First-principles data

La2Pt3Zn4In (space group P-4m2) by DFT (r2SCAN) => cell volume 199.5 Å³, number of formula units Z 1
K3OsTa2O6(BO3)2 (space group #46) by DFT (r2SCAN) => cell volume 1029 Å³, number of formula units Z 4
LaCrO4 (lanthanum chromate(V)) (space group #141) by r2SCAN+U => cell volume 359.8 Å³, number of atoms in the cell 24
ordered Hg0.8Cd0.2Te (space group #119) by DFT (LDA) => cell volume 669.1 Å³, number of atoms in the cell 20
Ta2Sb2SO (space group P-1) by MACE-MPA-0 (machine-learned potential) => cell volume 247.8 Å³, number of formula units Z 2
SnSi5Ge6 (space group #8) by SevenNet-l3i5 (machine-learned potential) => cell volume (24 atoms) 551.0 Å³, volume per atom 22.96 Å³
MgPd5 (space group #65) by AM05 => cell volume 175.7 Å³, number of atoms in the cell 12
pyrochlore Y2Ti2O7 (space group Fd-3m) by MS2 => cell volume 1027 Å³, number of atoms in the cell 88
W2Al2S5O3 (space group #44) by AM05 => cell volume (Z = 2) 359.7 Å³
SrWN3 (space group P1) by HSE06+D3 => cell volume (Z = 2) 137.6 Å³, volume per atom 13.76 Å³
V2O5 (vanadium pentoxide) (space group #139) by WC => cell volume 213.7 Å³, number of formula units Z 2
CuAu-ordered GaAlAs2 by r2SCAN+rVV10 => cell volume 90.48 Å³, number of formula units Z 1, volume per atom 22.62 Å³
ScP (space group P-6m2) by AM05 => cell volume 37.85 Å³, number of formula units Z 1
double perovskite Rb2LiYBr6 by hybrid DFT (HSE06) => cell volume (40 atoms) 1337 Å³
CrFe2ScN (space group #123) by DFT (PBEsol) (remark: doubtful: the cell isn't fully relaxed) => cell volume 54.83 Å³, number of formula units Z 1
Li3Mn2Cl8 (space group #12) by r2SCAN+U+rVV10 => cell volume (26 atoms) 521.6 Å³, volume per atom 20.06 Å³